When Cs₄Te₂Cl₃ (space group P4/mmm, tetragonal) is calculated with r2SCAN+rVV10, the magnetic moment is 0.00 μB/formula unit.
When cubic Lu₂Ge₂O₇ is calculated with r²SCAN, the magnetic moment is 0.00 μB/formula unit.